DFT results

CuLa₂Pd₂ [No. 12] was studied in r²SCAN, where its reflectivity at 450 nm equals 45 %, its reflectivity at 550 nm equals 46 %, its reflectivity at 633 nm equals 50 % and its reflectivity at 650 nm equals 52 %.
Within r²SCAN, K₂O₆PaTe [No. 99] is found to have a reflectivity at 450 nm of 17 %, a reflectivity at 550 nm of 16 %, a reflectivity at 633 nm of 13 % and a reflectivity at 650 nm of 12 %.
Within r²SCAN, LaMnC2 [Amm2] is found to have a reflectivity at 450 nm of 40 %, a reflectivity at 550 nm of 46 %, a reflectivity at 633 nm of 46 % and a reflectivity at 650 nm of 45 %.
Within r²SCAN, Ga₄HoNi [No. 63] is found to have a reflectivity at 450 nm of 60 %, a reflectivity at 550 nm of 60 %, a reflectivity at 633 nm of 61 % and a reflectivity at 650 nm of 62 %.
Within r²SCAN, YNi2In5 [Immm] is found to have a reflectivity at 450 nm of 59 %, a reflectivity at 550 nm of 57 %, a reflectivity at 633 nm of 59 % and a reflectivity at 650 nm of 60 %.
Within r²SCAN, W8Ru [I4/mmm] is found to have a reflectivity at 450 nm of 56 %, a reflectivity at 550 nm of 53 %, a reflectivity at 633 nm of 54 % and a reflectivity at 650 nm of 55 %.
CoIn₈Sc₂ [No. 123] was studied in r²SCAN, where its reflectivity at 450 nm equals 59 %, its reflectivity at 550 nm equals 64 %, its reflectivity at 633 nm equals 65 % and its reflectivity at 650 nm equals 65 %.
Au₂Pt₂Y₅ [No. 64] was studied in r²SCAN, where its reflectivity at 450 nm equals 46 %, its reflectivity at 550 nm equals 57 %, its reflectivity at 633 nm equals 60 % and its reflectivity at 650 nm equals 60 %.
Within r²SCAN, Ca3Zr2TaN6 [C2/m] is found to have a reflectivity at 450 nm of 29 %, a reflectivity at 550 nm of 20 %, a reflectivity at 633 nm of 14 % and a reflectivity at 650 nm of 13 %.
IrNb₁₄Pd [No. 65] was studied in r²SCAN, where its reflectivity at 450 nm equals 56 %, its reflectivity at 550 nm equals 65 %, its reflectivity at 633 nm equals 67 % and its reflectivity at 650 nm equals 67 %.
Cu2HgGeTe3S [Cm] was studied in r2SCAN+rVV10, where its reflectivity at 450 nm equals 33 %, its reflectivity at 550 nm equals 32 %, its reflectivity at 633 nm equals 33 % and its reflectivity at 650 nm equals 34 %.
RhRuSbSc [No. 216] was studied in r²SCAN, where its reflectivity at 450 nm equals 46 %, its reflectivity at 550 nm equals 48 %, its reflectivity at 633 nm equals 49 % and its reflectivity at 650 nm equals 49 %.
CaIrZn₃ [No. 129] was studied in r²SCAN, where its reflectivity at 450 nm equals 47 %, its reflectivity at 550 nm equals 61 %, its reflectivity at 633 nm equals 62 % and its reflectivity at 650 nm equals 63 %.
Within r²SCAN, FeNdSi [No. 129] is found to have a reflectivity at 450 nm of 42 %, a reflectivity at 550 nm of 42 %, a reflectivity at 633 nm of 47 % and a reflectivity at 650 nm of 48 %.
La₄Rh₃Si [No. 25] was studied in r²SCAN, where its reflectivity at 450 nm equals 54 %, its reflectivity at 550 nm equals 56 %, its reflectivity at 633 nm equals 57 % and its reflectivity at 650 nm equals 57 %.
CdRhTb₄ [No. 216] was studied in r²SCAN, where its reflectivity at 450 nm equals 58 %, its reflectivity at 550 nm equals 55 %, its reflectivity at 633 nm equals 51 % and its reflectivity at 650 nm equals 51 %.
In₆KZn [No. 123] was studied in r²SCAN, where its reflectivity at 450 nm equals 67 %, its reflectivity at 550 nm equals 66 %, its reflectivity at 633 nm equals 67 % and its reflectivity at 650 nm equals 69 %.
Al₄Sc₅Y [No. 123] was studied in r²SCAN, where its reflectivity at 450 nm equals 56 %, its reflectivity at 550 nm equals 58 %, its reflectivity at 633 nm equals 58 % and its reflectivity at 650 nm equals 58 %.
B₂CoRuY [No. 119] was studied in r²SCAN, where its reflectivity at 450 nm equals 39 %, its reflectivity at 550 nm equals 42 %, its reflectivity at 633 nm equals 45 % and its reflectivity at 650 nm equals 46 %.
MnVS4 [P2/m] was studied in r2SCAN+rVV10, where its reflectivity at 450 nm equals 37 %, its reflectivity at 550 nm equals 37 %, its reflectivity at 633 nm equals 37 % and its reflectivity at 650 nm equals 36 %.
Within r²SCAN, AsGeW [No. 12] is found to have a reflectivity at 450 nm of 47 %, a reflectivity at 550 nm of 47 %, a reflectivity at 633 nm of 44 % and a reflectivity at 650 nm of 44 %.
Within r²SCAN, ordered Fe₃Ge₀.₅Si₀.₅ [No. 123] is found to have a reflectivity at 450 nm of 52 %, a reflectivity at 550 nm of 62 %, a reflectivity at 633 nm of 63 % and a reflectivity at 650 nm of 62 %.
Bi₆InMg₈ [No. 148] was studied in r2SCAN+rVV10, where its reflectivity at 450 nm equals 57 %, its reflectivity at 550 nm equals 52 %, its reflectivity at 633 nm equals 45 % and its reflectivity at 650 nm equals 45 %.
Within r²SCAN, AlGe₂Y₂ [No. 127] is found to have a reflectivity at 450 nm of 55 %, a reflectivity at 550 nm of 55 %, a reflectivity at 633 nm of 54 % and a reflectivity at 650 nm of 54 %.
Within r²SCAN, Nb₂PdSi₂ [No. 12] is found to have a reflectivity at 450 nm of 49 %, a reflectivity at 550 nm of 51 %, a reflectivity at 633 nm of 54 % and a reflectivity at 650 nm of 54 %.
Ag3Au8In2 [Cmmm] was studied in r²SCAN, where its reflectivity at 450 nm equals 64 %, its reflectivity at 550 nm equals 76 %, its reflectivity at 633 nm equals 79 % and its reflectivity at 650 nm equals 78 %.
VMoB2 [Pmc21] was studied in r²SCAN, where its reflectivity at 450 nm equals 47 %, its reflectivity at 550 nm equals 51 %, its reflectivity at 633 nm equals 55 % and its reflectivity at 650 nm equals 57 %.
B₆Ti₄V [No. 65] was studied in r²SCAN, where its reflectivity at 450 nm equals 44 %, its reflectivity at 550 nm equals 46 %, its reflectivity at 633 nm equals 52 % and its reflectivity at 650 nm equals 53 %.
Within r²SCAN, Ta5Ru [P4/mmm] is found to have a reflectivity at 450 nm of 53 %, a reflectivity at 550 nm of 57 %, a reflectivity at 633 nm of 61 % and a reflectivity at 650 nm of 62 %.
BiLa₃NP [No. 11] was studied in r2SCAN+rVV10, where its reflectivity at 450 nm equals 34 %, its reflectivity at 550 nm equals 35 %, its reflectivity at 633 nm equals 35 % and its reflectivity at 650 nm equals 35 %.
Within r²SCAN, IrLaNiPSn [No. 129] is found to have a reflectivity at 450 nm of 47 %, a reflectivity at 550 nm of 43 %, a reflectivity at 633 nm of 49 % and a reflectivity at 650 nm of 50 %.
Within r²SCAN, InMg₂Rh₃ [No. 65] is found to have a reflectivity at 450 nm of 53 %, a reflectivity at 550 nm of 53 %, a reflectivity at 633 nm of 55 % and a reflectivity at 650 nm of 56 %.